Simulation summary

TiY$_{3}$O$_{6}$ [R3] / CHGNet 0.3.0 (machine-learned potential) / unit cell volume (hexagonal axes): 411.9 Å³ / number of atoms in the cell: 30